Calculations on rocksalt zinc(II) oxide with HSE06 hybrid DFT yield a conventional cell volume of 78.08 Å³ and a number of formula units Z of 4.

With PET-MAD-S 1.6 (machine-learned potential), we obtain for tetragonal ordered Cd0.25Hg0.25Zn0.5S in I-42m, no. 121 a conventional cell volume of 359.5 Å³ and a number of atoms in the cell of 16.

With r2SCAN meta-GGA, we obtain for tetragonal intermetallic Hf3Rh2Cu in P4/mmm, no. 123 a conventional cell volume (Z = 1) of 102.2 Å³.

With r2SCAN meta-GGA, we obtain for Nb6PdPt in Pm-3 a conventional cell volume (Z = 1) of 138.2 Å³.

Calculations on trigonal ordered MoS0.5Se1.5 in P3m1, no. 156 with DFT-LDA yield a conventional cell volume (6 atoms) of 113.0 Å³.

Calculations on orthorhombic Ce4Pt3GeIn2 in Amm2, no. 38 with r2SCAN meta-GGA yield a conventional cell volume (20 atoms) of 464.6 Å³.

With r2SCAN meta-GGA, we obtain for orthorhombic intermetallic Ca2Rh2Al in Immm, no. 71 a conventional cell volume of 204.3 Å³ and a number of formula units Z of 2.

Calculations on rocksalt indium(III) arsenide with DFT (PBE) yield a conventional cell volume (Z = 4) of 191.6 Å³ and a volume per atom of 23.95 Å³.

With SevenNet-0 (machine-learned potential), we obtain for monoclinic ordered Mg0.2Zn0.2Cd0.6O in Cm, no. 8 a conventional cell volume (20 atoms) of 300.1 Å³.

Calculations on CoB in Pnma with PET-OMat-S (machine-learned potential) yield a conventional cell volume of 62.14 Å³ and a number of formula units Z of 4.

Calculations on KFeZr2O6 in Amm2 with DFT (PBEsol) (remark: not the ground state) yield a conventional cell volume (20 atoms) of 279.1 Å³.

Calculations on trigonal In3PAsSb in P3m1, no. 156 with PET-MAD-S 1.6 (machine-learned potential) yield a conventional cell volume of 353.8 Å³ and a number of formula units Z of 2.